DFT results

crystal; space group; system; method; longest distance from As to its first shell of neighbours [Å]; strain normal to the (100) plane [%]
AsCd2Sb3Sn2; C2; (100) biaxial strain, ε = -2.25%; r2SCAN meta-GGA; 2.647; 2.656